Simulation summary

Formula, Symmetry, Method, Result
Ca2Au4ZnGaIn2, C222, PBEsol, unit cell volume (20 atoms) 428.7 Å³
Fe6SiSn2, P-62m, SCAN, volume of the unit cell 124.0 Å³; number of atoms in the cell 9; volume per atom 13.78 Å³
InGaS3, Cmc2_1, r2SCAN+rVV10, volume of the unit cell 445.8 Å³; number of formula units Z 4; volume per atom 22.29 Å³
ordered GeSe0.5Te0.5, Cm, rev-vdW-DF2, cell volume 207.5 Å³; number of atoms in the cell 8
Li2VF6, P-31m, BLYP, unit-cell volume (9 atoms) 97.24 Å³; volume per atom 10.80 Å³
Ti2GaSeS2, C2, PBEsol, volume of the conventional unit cell 195.0 Å³; number of atoms in the cell 12; volume per atom 16.25 Å³
Fe5Pt3, Im-3m, PBE, unit cell volume (16 atoms) 221.0 Å³
NaSrVO4, P21/c, r2SCAN, unit-cell volume (28 atoms) 399.6 Å³
(SCl3)(BrCl4), Cm, r2SCAN+D4, volume of the conventional unit cell 1041 Å³; number of atoms in the cell 36
Lu4Al2O9, P2_1/c, HSE06, unit-cell volume (60 atoms) 780.6 Å³
Ti2Ge3C5, P3m1, r2SCAN, conventional cell volume 124.1 Å³; number of atoms in the cell 10
WMoGa2B2, Pmmn, revTPSS, volume of the conventional unit cell 137.9 Å³; number of formula units Z 2
PbHg2ZnTe4, R3m, HSE06, unit cell volume (hexagonal axes) 873.3 Å³; number of formula units Z 3
MgSb2, I4_122, r2SCAN, unit cell volume (Z = 4) 375.4 Å³
CsLiPtF6, P312, HSE06, cell volume 164.3 Å³; number of formula units Z 1
Ta5Ni, P4/mmm, PBEsol, volume of the unit cell 98.86 Å³; number of atoms in the cell 6